Simulation summary

MgSnS2 in P4/nmm (in the unit cell of MgSnSe2) was studied in N12-SX, where its reflectance at 589 nm equals 35.51 %, its refractive index at 589 nm equals 3.892, its refractive index at 193 nm equals 1.983 and its extinction coefficient at 193 nm equals 1.705.
Within optPBE-vdW, an Ir substitutional on Pt in VPt3 in Pm-3m (sublattice concentration 1/24) (remark: doubtful: it includes the strain energy of another functional's geometry) is found to have a substitution energy of 0.12 eV.
Within r2SCAN+SOC, K2TlInSe4 in I-4 is found to have a valence spin splitting of 6 meV, a valence spin splitting coefficient α of 0.13 eV Å and a conduction spin splitting of 0.00 meV.
Within r²SCAN, LaHgGe in C2/m is found to have a states at the Fermi level per eV per atom of its element (La 5d) of 0.75, a states at the Fermi level per eV per atom of its element (La 4f) of 0.099, a states at the Fermi level per eV per atom of its element (Hg 5d) of 0.013, a states at the Fermi level per eV per atom of its element (Ge 4s) of 0.043 and a states at the Fermi level per eV per atom of its element (Ge 4p) of 0.21.
Within HSE, In2SnS in Pmn21 (remark: doubtful: it includes the strain energy of another functional's geometry) is found to have a formation energy of -0.21 eV per atom.
Zr2Pd3Cu4 in C2/m was studied in r²SCAN, where its interband ε2 (3 eV) equals 18 and its interband ε2 (5 eV) equals 9.8.
A Pb substitutional on Cu in wurtzite-stannite Cu2ZnGeS4 (sublattice concentration 1/8) was studied in MACE-MPA-0 (machine-learned potential), where its substitution energy equals 1.06 eV.
Within HSE, Zn vacancy in Hg2ZnS3 in Cmc21 is found to have a transition level above valence band (+4/+2) of 0.32 eV, a transition level below conduction band (+4/+2) of 0.94 eV, a transition level above valence band (+2/0) of 0.71 eV, a transition level below conduction band (+2/0) of 0.55 eV, a transition level above valence band (0/-2) of 0.86 eV and a transition level below conduction band (0/-2) of 0.40 eV.
Ir2CuGa in Fm-3m was studied in GGA-PBEsol, where its bulk modulus equals 259 GPa.
Within r²SCAN, Y3Rh2Ga9 in Immm is found to have a states at the Fermi level per eV per atom of its element (Y 4d) of 0.43, a states at the Fermi level per eV per atom of its element (Rh 4d) of 0.60, a states at the Fermi level per eV per atom of its element (Ga 4s) of 0.020 and a states at the Fermi level per eV per atom of its element (Ga 4p) of 0.18.
Li2BaSi in Pmmn was studied in r²SCAN, where its quadrupole coupling size (Ba) equals 19.6 MHz, its highest NQR line (Ba) equals 10.2 MHz, its field gradient Vzz (Si) equals 1.72 ×10²¹ V/m² and its field gradient's asymmetry (Si) equals 0.06.
C6H18N2O10Te2V2 in P21/c was studied in r2SCAN+U+rVV10, where its formation energy equals -0.75 eV per atom.
La2Ru3 in Fdd2 was studied in r²SCAN, where its states at the Fermi level equals 0.44 per eV per atom.
Within r²SCAN, Lu3Ir2Ge3 in Cmcm is found to have a plasma frequency of 3.16 eV, a rms Fermi velocity of 4.70 ×10⁵ m/s, a resistivity times mean free path of 25.0 ×10⁻¹⁶ Ω m², a lowest plasma frequency of 2.46 eV, a highest plasma frequency of 4.11 eV and a resistivity times mean free path along best axis of 17.0 ×10⁻¹⁶ Ω m².
Within r2SCAN+rVV10, R-3m PdCoO2(01-12) on C2/m SrBi2O4(100) is found to have a shortest distance across of 1.94 Å and an interface dipole of 2.29 eV.
The (100) surface of KPrF4 in Pnma (ending in half a plane of F over 2 F and F, from the bulk band edges) was studied in HSE (remark: 4f levels left out), where its surface ionization energy equals 9.65 eV.